DFT results

Compound; Symmetry; Functional; Result
Cr3GeC; Cmcm; r2SCAN; "avg. Bader vol. (Cr) 10.4 Å^3; avg. Bader vol. (Ge) 17.9 Å^3; avg. Bader vol. (C) 9.9 Å^3"
GaZrBr5; C2/c; r2SCAN+rVV10; "avg. Bader vol. (Ga) 27.3 Å^3; avg. Bader vol. (Zr) 12.8 Å^3; avg. Bader vol. (Br) 38.2 Å^3"
Rb3K3PbBr8; R-3m; r2SCAN+rVV10; "avg. Bader vol. (Rb) 29.2 Å^3; avg. Bader vol. (K) 22.3 Å^3; avg. Bader vol. (Pb) 25.5 Å^3; avg. Bader vol. (Br) 45.7 Å^3"
Th5GeSe4; Immm; r2SCAN+rVV10; "avg. Bader vol. (Th) 24.2 Å^3; avg. Bader vol. (Ge) 30.0 Å^3; avg. Bader vol. (Se) 28.2 Å^3"
C15H8Co2MoO8; P-1; r2SCAN+rVV10; "avg. Bader vol. (Co) 10.5 Å^3; avg. Bader vol. (Mo) 13.0 Å^3; avg. Bader vol. (H) 6.4 Å^3; avg. Bader vol. (C) 10.2 Å^3; avg. Bader vol. (O) 19.2 Å^3"
LiTi2I6; P-1; r2SCAN+U+rVV10; "avg. Bader vol. (Li) 4.1 Å^3; avg. Bader vol. (Ti) 12.7 Å^3; avg. Bader vol. (I) 45.8 Å^3"
Ba4CaNb3O12; Im-3m; r2SCAN; "avg. Bader vol. (Ba) 22.3 Å^3; avg. Bader vol. (Ca) 10.3 Å^3; avg. Bader vol. (Nb) 9.3 Å^3; avg. Bader vol. (O) 13.4 Å^3"
Y2Au5Zn3; Cmc21; r2SCAN; "avg. Bader vol. (Y) 15.0 Å^3; avg. Bader vol. (Au) 23.9 Å^3; avg. Bader vol. (Zn) 13.6 Å^3"
cesium hexabromoselenate; Fm-3m; r2SCAN+rVV10; "avg. Bader vol. (Cs) 36.4 Å^3; avg. Bader vol. (Se) 15.8 Å^3; avg. Bader vol. (Br) 35.9 Å^3"
Y3HfSb4; P2/c; r2SCAN+rVV10; "avg. Bader vol. (Y) 16.6 Å^3; avg. Bader vol. (Hf) 16.7 Å^3; avg. Bader vol. (Sb) 39.1 Å^3"
GdYI6; C2; r2SCAN+rVV10; "avg. Bader vol. (Gd) 18.1 Å^3; avg. Bader vol. (Y) 15.8 Å^3; avg. Bader vol. (I) 51.0 Å^3"
scheelite LLF; -; r2SCAN; "avg. Bader vol. (Li) 3.0 Å^3; avg. Bader vol. (Lu) 11.1 Å^3; avg. Bader vol. (F) 13.6 Å^3"
ordered Cs0.5Rb0.5Se; P-62m; r2SCAN+rVV10; "avg. Bader vol. (Cs) 40.7 Å^3; avg. Bader vol. (Rb) 30.7 Å^3; avg. Bader vol. (Se) 42.2 Å^3"
RhV3Te8; C2/m; r2SCAN+rVV10; "avg. Bader vol. (Rh) 17.1 Å^3; avg. Bader vol. (V) 11.2 Å^3; avg. Bader vol. (Te) 32.5 Å^3"
Ti5In; Cmmm; r2SCAN; avg. Bader vol. (In) 28.1 Å^3
CsAgF3; I4/mcm; r2SCAN; "avg. Bader vol. (Cs) 31.7 Å^3; avg. Bader vol. (Ag) 14.9 Å^3; avg. Bader vol. (F) 14.2 Å^3"
TaNbGaC; P-6m2; r2SCAN; "avg. Bader vol. (Ta) 13.7 Å^3; avg. Bader vol. (Nb) 13.7 Å^3; avg. Bader vol. (Ga) 18.8 Å^3; avg. Bader vol. (C) 11.0 Å^3"
TiNbMo2; Fm-3m; r2SCAN; "avg. Bader vol. (Ti) 10.3 Å^3; avg. Bader vol. (Nb) 15.5 Å^3; avg. Bader vol. (Mo) 19.5 Å^3"
In2Sn2Se5; C2/m; r2SCAN+rVV10; "avg. Bader vol. (In) 22.2 Å^3; avg. Bader vol. (Sn) 24.2 Å^3; avg. Bader vol. (Se) 36.1 Å^3"
GaSn4Se6; Cc; r2SCAN+rVV10; "avg. Bader vol. (Ga) 14.1 Å^3; avg. Bader vol. (Sn) 26.3 Å^3; avg. Bader vol. (Se) 34.2 Å^3"
La4Mg3Rh2; P2/m; r2SCAN; "avg. Bader vol. (La) 27.8 Å^3; avg. Bader vol. (Mg) 25.9 Å^3; avg. Bader vol. (Rh) 31.1 Å^3"
PbCoBr4; Cmcm; r2SCAN+U+rVV10; "avg. Bader vol. (Pb) 25.7 Å^3; avg. Bader vol. (Co) 14.2 Å^3; avg. Bader vol. (Br) 37.9 Å^3"
EuGaSn; P63/mmc; r2SCAN; "avg. Bader vol. (Eu) 22.0 Å^3; avg. Bader vol. (Ga) 22.9 Å^3; avg. Bader vol. (Sn) 35.5 Å^3"
Hf4CTe5; C2/m; r2SCAN; "avg. Bader vol. (Hf) 14.4 Å^3; avg. Bader vol. (C) 16.8 Å^3; avg. Bader vol. (Te) 35.0 Å^3"
NaTlTcBr6; P-31c; r2SCAN+rVV10; "avg. Bader vol. (Na) 9.5 Å^3; avg. Bader vol. (Tl) 31.8 Å^3; avg. Bader vol. (Tc) 14.0 Å^3; avg. Bader vol. (Br) 38.5 Å^3"
CsK2Mn(PO4)2; C2/m; r2SCAN+U; "avg. Bader vol. (Cs) 31.4 Å^3; avg. Bader vol. (K) 17.7 Å^3; avg. Bader vol. (Mn) 8.1 Å^3; avg. Bader vol. (P) 2.8 Å^3; avg. Bader vol. (O) 15.0 Å^3"
Ti3VC2; Imma; r2SCAN; "avg. Bader vol. (Ti) 11.5 Å^3; avg. Bader vol. (V) 12.8 Å^3; avg. Bader vol. (C) 14.1 Å^3"
VMo3; Fm-3m; r2SCAN; "avg. Bader vol. (V) 10.7 Å^3; avg. Bader vol. (Mo) 16.4 Å^3"
Nb2NiSe4S2; C2/m; r2SCAN+rVV10; "avg. Bader vol. (Ni) 12.7 Å^3; avg. Bader vol. (Nb) 12.6 Å^3; avg. Bader vol. (Se) 26.1 Å^3; avg. Bader vol. (S) 23.4 Å^3"
Li3TlCl6; R3; r2SCAN; "avg. Bader vol. (Li) 3.8 Å^3; avg. Bader vol. (Tl) 17.8 Å^3; avg. Bader vol. (Cl) 30.5 Å^3"
TaNb2WSe8; Imm2; r2SCAN+rVV10; "avg. Bader vol. (Ta) 13.6 Å^3; avg. Bader vol. (Nb) 13.7 Å^3; avg. Bader vol. (W) 15.1 Å^3; avg. Bader vol. (Se) 25.7 Å^3"
Cs2PuI4Br2; C2/m; r2SCAN+U; "avg. Bader vol. (Cs) 42.1 Å^3; avg. Bader vol. (Pu) 20.4 Å^3; avg. Bader vol. (I) 53.2 Å^3; avg. Bader vol. (Br) 42.4 Å^3"